Simulation summary

When Sr6PS2Br3 in C2/m is calculated with r2SCAN+rVV10, the electric field gradient V_zz at P is 1.03 ×10²¹ V/m², the asymmetry parameter of the electric field gradient at P is 0.02, the electric field gradient V_zz at S is 1.20 ×10²¹ V/m², the asymmetry parameter of the electric field gradient at S is 0.03, the absolute value of the nuclear quadrupole coupling constant of sulfur is 2.01 MHz and the highest NQR transition frequency for S is 1.00 MHz.

When AlAg2BaTe4 in I-42m, tetragonal is calculated with r2SCAN+rVV10, the electric field gradient V_zz at Ag is 8.25 ×10²¹ V/m², the asymmetry parameter of the electric field gradient at Ag is 0.00, the electric field gradient V_zz at Ba is -1.29 ×10²¹ V/m², the asymmetry parameter of the electric field gradient at Ba is 0.00, the absolute value of the nuclear quadrupole coupling constant of barium is 7.39 MHz and the highest NQR transition frequency for Ba is 3.69 MHz.

When In4Rh4Ba3 in I-43m, cubic is calculated with DFT-r2SCAN, the electric field gradient V_zz at Ba is -16.8 ×10²¹ V/m², the asymmetry parameter of the electric field gradient at Ba is 0.00, the absolute value of the nuclear quadrupole coupling constant of barium is 96.0 MHz, the highest NQR transition frequency for Ba is 48.0 MHz, the electric field gradient V_zz at Rh is -3.09 ×10²¹ V/m² and the asymmetry parameter of the electric field gradient at Rh is 0.00.

We ran r2SCAN+rVV10 on PbNaI3 in R3c, rhombohedral and found that its electric field gradient V_zz at Na is 0.037 ×10²¹ V/m², its asymmetry parameter of the electric field gradient at Na is 0.00, its absolute value of the nuclear quadrupole coupling constant of sodium is 0.093 MHz, its highest NQR transition frequency for Na is 0.046 MHz, its electric field gradient V_zz at Pb is 0.89 ×10²¹ V/m² and its asymmetry parameter of the electric field gradient at Pb is 0.00.

When ScF3 in P6/mmm is calculated with DFT-r2SCAN, the electric field gradient V_zz at Sc is 0.70 ×10²¹ V/m², the asymmetry parameter of the electric field gradient at Sc is 0.98, the absolute value of the nuclear quadrupole coupling constant of scandium is 3.74 MHz and the highest NQR transition frequency for Sc is 0.719 MHz.

We ran DFT-r2SCAN on ZnCu2AsS4 in I-42m, tetragonal and found that its electric field gradient V_zz at S is 12.1 ×10²¹ V/m², its asymmetry parameter of the electric field gradient at S is 0.29, its absolute value of the nuclear quadrupole coupling constant of sulfur is 20.4 MHz and its highest NQR transition frequency for S is 10.3 MHz.

We ran r2SCAN+rVV10 on C8H16N2O6S in C2/c and found that its electric field gradient V_zz at N is 3.03 ×10²¹ V/m², its asymmetry parameter of the electric field gradient at N is 0.11, its absolute value of the nuclear quadrupole coupling constant of nitrogen is 1.50 MHz, its highest NQR transition frequency for N is 1.16 MHz, its electric field gradient V_zz at S is 15.7 ×10²¹ V/m² and its asymmetry parameter of the electric field gradient at S is 0.48.

We ran DFT-r2SCAN on Y4GeCBi in Cmcm and found that its electric field gradient V_zz at Ge is -5.62 ×10²¹ V/m², its asymmetry parameter of the electric field gradient at Ge is 0.03, its absolute value of the nuclear quadrupole coupling constant of germanium is 26.6 MHz, its highest NQR transition frequency for Ge is 4.44 MHz, its electric field gradient V_zz at C is 0.87 ×10²¹ V/m² and its asymmetry parameter of the electric field gradient at C is 0.03.

We ran DFT-r2SCAN on InPd2RhSc4 in R-3m, rhombohedral and found that its electric field gradient V_zz at Rh is 5.10 ×10²¹ V/m², its asymmetry parameter of the electric field gradient at Rh is 0.00, its electric field gradient V_zz at Pd is -0.12 ×10²¹ V/m², its asymmetry parameter of the electric field gradient at Pd is 0.00, its absolute value of the nuclear quadrupole coupling constant of palladium is 1.89 MHz and its highest NQR transition frequency for Pd is 0.566 MHz.

We ran r2SCAN+rVV10 on WMo3Te4Se4 in P3m1 and found that its electric field gradient V_zz at W is -14.5 ×10²¹ V/m² and its asymmetry parameter of the electric field gradient at W is 0.00.

When Fe4RhPd4 in I4/mmm is calculated with DFT-r2SCAN, the electric field gradient V_zz at Fe is -1.70 ×10²¹ V/m², the asymmetry parameter of the electric field gradient at Fe is 0.90, the electric field gradient V_zz at Rh is -2.71 ×10²¹ V/m², the asymmetry parameter of the electric field gradient at Rh is 0.00, the electric field gradient V_zz at Pd is 3.07 ×10²¹ V/m² and the asymmetry parameter of the electric field gradient at Pd is 0.26.

When WO2F in C2/c, monoclinic is calculated with r2SCAN+U, the electric field gradient V_zz at F is 16.2 ×10²¹ V/m² and the asymmetry parameter of the electric field gradient at F is 0.01.

When HfPu2K3Se6 in C2/m, monoclinic is calculated with r2SCAN+rVV10, the electric field gradient V_zz at Hf is -2.05 ×10²¹ V/m², the asymmetry parameter of the electric field gradient at Hf is 0.51, the absolute value of the nuclear quadrupole coupling constant of hafnium is 167 MHz and the highest NQR transition frequency for Hf is 34.8 MHz.

When Ga5La in I4/mmm, tetragonal is calculated with DFT-r2SCAN, the electric field gradient V_zz at La is 1.00 ×10²¹ V/m², the asymmetry parameter of the electric field gradient at La is 0.00, the absolute value of the nuclear quadrupole coupling constant of lanthanum is 4.96 MHz and the highest NQR transition frequency for La is 1.06 MHz.

We ran r2SCAN+rVV10 on Bi12Ru4Sr in Im-3, cubic and found that its electric field gradient V_zz at Sr is 0.00 ×10²¹ V/m², its electric field gradient V_zz at Ru is 4.17 ×10²¹ V/m², its asymmetry parameter of the electric field gradient at Ru is 0.00, its absolute value of the nuclear quadrupole coupling constant of ruthenium is 46.4 MHz, its highest NQR transition frequency for Ru is 13.9 MHz and its electric field gradient V_zz at Bi is -44.8 ×10²¹ V/m².

We ran DFT-r2SCAN on Ce2MgNi2 in P4/mbm and found that its electric field gradient V_zz at Mg is 0.72 ×10²¹ V/m², its asymmetry parameter of the electric field gradient at Mg is 0.00, its absolute value of the nuclear quadrupole coupling constant of magnesium is 3.49 MHz, its highest NQR transition frequency for Mg is 1.05 MHz, its electric field gradient V_zz at Ni is 4.69 ×10²¹ V/m² and its asymmetry parameter of the electric field gradient at Ni is 0.41.

When Bi4Pd3Zr3 in I-43d, cubic is calculated with DFT-r2SCAN, the electric field gradient V_zz at Zr is 1.83 ×10²¹ V/m², the asymmetry parameter of the electric field gradient at Zr is 0.00, the absolute value of the nuclear quadrupole coupling constant of zirconium is 7.79 MHz, the highest NQR transition frequency for Zr is 2.34 MHz, the electric field gradient V_zz at Bi is -20.9 ×10²¹ V/m² and the asymmetry parameter of the electric field gradient at Bi is 0.00.

When AlGa2Y in P4/mmm, tetragonal is calculated with DFT-r2SCAN, the electric field gradient V_zz at Y is -1.04 ×10²¹ V/m², the asymmetry parameter of the electric field gradient at Y is 0.00, the electric field gradient V_zz at Ga is 7.05 ×10²¹ V/m², the asymmetry parameter of the electric field gradient at Ga is 0.44, the absolute value of the nuclear quadrupole coupling constant of gallium is 29.1 MHz and the highest NQR transition frequency for Ga is 15.0 MHz.

We ran DFT-r2SCAN on SrCaLa14 in P4/mmm and found that its electric field gradient V_zz at Sr is -0.34 ×10²¹ V/m², its asymmetry parameter of the electric field gradient at Sr is 0.00, its absolute value of the nuclear quadrupole coupling constant of strontium is 2.49 MHz, its highest NQR transition frequency for Sr is 0.414 MHz and its electric field gradient V_zz at Ca is -0.02 ×10²¹ V/m².

When ordered Ba0.25Sr0.75Mg in P4/mmm, tetragonal is calculated with DFT-r2SCAN, the electric field gradient V_zz at Ba is -3.42 ×10²¹ V/m², the asymmetry parameter of the electric field gradient at Ba is 0.00, the absolute value of the nuclear quadrupole coupling constant of barium is 19.5 MHz and the highest NQR transition frequency for Ba is 9.77 MHz.

We ran DFT-r2SCAN on AlMg5Sc2 in Amm2, orthorhombic and found that its electric field gradient V_zz at Al is 1.34 ×10²¹ V/m², its asymmetry parameter of the electric field gradient at Al is 0.26, its absolute value of the nuclear quadrupole coupling constant of aluminum is 4.73 MHz and its highest NQR transition frequency for Al is 1.40 MHz.

When LaMg11Pd in C2/m is calculated with DFT-r2SCAN, the electric field gradient V_zz at La is 4.50 ×10²¹ V/m², the asymmetry parameter of the electric field gradient at La is 0.58, the absolute value of the nuclear quadrupole coupling constant of lanthanum is 22.4 MHz, the highest NQR transition frequency for La is 4.64 MHz, the electric field gradient V_zz at Pd is -3.02 ×10²¹ V/m² and the asymmetry parameter of the electric field gradient at Pd is 0.71.

We ran r2SCAN+rVV10 on Rb2NbNiS4 in Fddd and found that its electric field gradient V_zz at Rb is 2.02 ×10²¹ V/m², its asymmetry parameter of the electric field gradient at Rb is 0.81, its absolute value of the nuclear quadrupole coupling constant of rubidium is 6.51 MHz, its highest NQR transition frequency for Rb is 3.59 MHz, its electric field gradient V_zz at Ni is -18.2 ×10²¹ V/m² and its asymmetry parameter of the electric field gradient at Ni is 0.22.

We ran DFT-r2SCAN on Zn8VHf3 in R3m, rhombohedral and found that its electric field gradient V_zz at V is -0.34 ×10²¹ V/m², its asymmetry parameter of the electric field gradient at V is 0.00, its absolute value of the nuclear quadrupole coupling constant of vanadium is 0.430 MHz and its highest NQR transition frequency for V is 0.092 MHz.

When Mg6Ca7Si14 in P6/mmm, hexagonal is calculated with DFT-r2SCAN, the electric field gradient V_zz at Mg is 0.41 ×10²¹ V/m², the asymmetry parameter of the electric field gradient at Mg is 0.05, the absolute value of the nuclear quadrupole coupling constant of magnesium is 1.99 MHz and the highest NQR transition frequency for Mg is 0.597 MHz.

When Pt2IrLa8C in P2/m, monoclinic is calculated with DFT-r2SCAN, the electric field gradient V_zz at C is 0.48 ×10²¹ V/m² and the asymmetry parameter of the electric field gradient at C is 0.06.

We ran DFT-r2SCAN on Al2ZnCr in I4/mmm, tetragonal and found that its electric field gradient V_zz at Cr is 2.93 ×10²¹ V/m², its asymmetry parameter of the electric field gradient at Cr is 0.98, its absolute value of the nuclear quadrupole coupling constant of chromium is 10.6 MHz, its highest NQR transition frequency for Cr is 6.10 MHz, its electric field gradient V_zz at Zn is 4.41 ×10²¹ V/m² and its asymmetry parameter of the electric field gradient at Zn is 0.29.

We ran DFT-r2SCAN on IrRhMn2Ti2Si2 in P-4m2, tetragonal and found that its electric field gradient V_zz at Si is 0.087 ×10²¹ V/m² and its asymmetry parameter of the electric field gradient at Si is 0.74.

We ran r2SCAN+U on manganese(II) orthophosphate (Mn3(PO4)2) in P-1, triclinic and found that its electric field gradient V_zz at P is -1.44 ×10²¹ V/m² and its asymmetry parameter of the electric field gradient at P is 0.28.

We ran r2SCAN+U on SrCo2(PO4)2·2H2O in C2/m, monoclinic and found that its electric field gradient V_zz at Sr is -3.57 ×10²¹ V/m², its asymmetry parameter of the electric field gradient at Sr is 0.72, its absolute value of the nuclear quadrupole coupling constant of strontium is 26.3 MHz, its highest NQR transition frequency for Sr is 4.20 MHz, its electric field gradient V_zz at Co is 10.4 ×10²¹ V/m² and its asymmetry parameter of the electric field gradient at Co is 0.83.

We ran DFT-r2SCAN on ZnNi9Nb2 in P4/mmm, tetragonal and found that its electric field gradient V_zz at Nb is 1.17 ×10²¹ V/m², its asymmetry parameter of the electric field gradient at Nb is 0.00, its absolute value of the nuclear quadrupole coupling constant of niobium is 9.04 MHz, its highest NQR transition frequency for Nb is 1.51 MHz, its electric field gradient V_zz at Zn is 0.35 ×10²¹ V/m² and its asymmetry parameter of the electric field gradient at Zn is 0.00.

When BiSn4Sb3 in Pm-3m, cubic is calculated with r2SCAN+rVV10, the electric field gradient V_zz at Bi is 0.00 ×10²¹ V/m², the electric field gradient V_zz at Sb is -1.05 ×10²¹ V/m², the asymmetry parameter of the electric field gradient at Sb is 0.00, the absolute value of the nuclear quadrupole coupling constant of antimony is 13.7 MHz and the highest NQR transition frequency for Sb is 4.12 MHz.